Co₂Ni₃Pt₂ [R3m, #160]; MACE-MPA-0 (machine-learned potential); unit cell volume (hexagonal axes): 267.0 Å³; number of atoms in the cell: 21; volume per atom: 12.71 Å³
S₂Ta₃ [Aem2, #39]; r²SCAN+rVV10; volume of the unit cell (Z = 8): 724.8 Å³
NiSi₂Ti₂ [P4/mbm, #127]; HSE06; unit cell volume (Z = 2): 136.2 Å³; volume per atom: 13.62 Å³
Eu3Sb4S9 [Pnma]; RPBE (remark: it relaxed far from the starting structure); volume of the conventional unit cell: 1730 Å³; number of atoms in the cell: 64